Within r2SCAN+rVV10, AsCaMgSbSr (Cmc21, #36) is found to have an n-type DOS effective mass of 0.48 m0, an effective density of states at the conduction band edge at 300 K of 8.3e+18 cm⁻³, an energy offset of the second conduction band from the first of 0.84 eV, an effective mass of holes of 0.97 m0, a density-of-states mass m_d* for holes of 1.5 m0 and an effective density of states in the valence band at 300 K of 4.4e+19 cm⁻³.

Within DFT-PBEsol, Co substituting for Pt (next to 3 Hf, 1 In and 8 Pt) in HfPt4In (P21/m) (1 in 16) is found to have a D(E) averaged from about 0.4 eV below to about 0.4 eV above E_F of 0.468 states/eV per atom, a spin polarization near E_F of -26.36 %, a cell spin magnetic moment of 1.368 μ_B and a largest atomic spin magnetic moment of 1.208 μ_B.

Ir6MnW (P-6m2, #187) was studied in DFT (r2SCAN), where its average energy of a set of vacancies equals 2.28 eV.

CrPd9Sc2 (P4/mmm, #123) was studied in DFT (r2SCAN), where its elastic stiffness constant C11 equals 202 GPa, its elastic stiffness constant C12 equals 140 GPa, its elastic stiffness constant C13 equals 139 GPa, its elastic stiffness constant C33 equals 204 GPa, its elastic stiffness constant C44 equals 87.5 GPa and its elastic stiffness constant C66 equals 91.0 GPa.

AlNbNi (Amm2, #38) was studied in DFT (r2SCAN), where its enthalpy of formation equals -0.47 eV/atom.

Ba6Na2Ni (Fm-3m, #225) was studied in DFT (r2SCAN), where its calculated band gap E_g equals 0.00 eV.

In the lab, O7Ru2Sr3 (Ccce) shows a = 3.888, c = 20.717 Å (on the paper's own axes). Ruddlesden–Popper O7Ru2Sr3 (Ccce, #68) was studied in DFT (r2SCAN), where its a-axis lattice constant equals 5.525 angstrom, its unit cell dimension b equals 20.62 angstrom and its cell parameter along the c axis equals 5.525 angstrom.

GdRbSSe (R3m, #160) was studied in r2SCAN+rVV10 shifted to the HSE06 gap, where its refractive index for 589 nm light polarised normal to the c axis equals 2.41 and its refractive index for 589 nm light polarised parallel to the c-axis equals 2.27.